Calculated properties

With r²SCAN shifted to the HSE06 gap, we obtain for AcHCl2 in P21/m a refractive index in the long-wavelength limit of 1.87, an optical dielectric constant of 3.52, a refractive index at 589 nm of 1.91, an optical birefringence (λ → ∞) of 0.043, a Δn at 589 nm of 0.048 and an Abbe value of 35.
Calculations on C9H14ClN3O3 in #4 with r²SCAN+rVV10 shifted to the HSE06 gap yield a refractive index in the long-wavelength limit of 1.70, an optical dielectric constant of 2.90, a refractive index at 589 nm of 1.73, an optical birefringence (λ → ∞) of 0.248, a Δn at 589 nm of 0.284 and an Abbe value of 29.
Calculations on Sr2CuAgP2 in #187 with r²SCAN shifted to the HSE06 gap yield a refractive index in the long-wavelength limit of 3.17, an optical dielectric constant of 10.0, a refractive index at 589 nm of 3.91, an optical birefringence (λ → ∞) of 0.471, a Δn at 589 nm of 0.772 and a direct absorption onset at α = 1 μm⁻¹ of 1.16 eV.
With r²SCAN+rVV10 shifted to the HSE06 gap, we obtain for Rb3Ce2US6 in #12 a refractive index in the long-wavelength limit of 2.33, an optical dielectric constant of 5.44, a refractive index at 589 nm of 2.03, an optical birefringence (λ → ∞) of 0.371, a Δn at 589 nm of 0.183 and a direct absorption onset at α = 1 μm⁻¹ of 1.22 eV.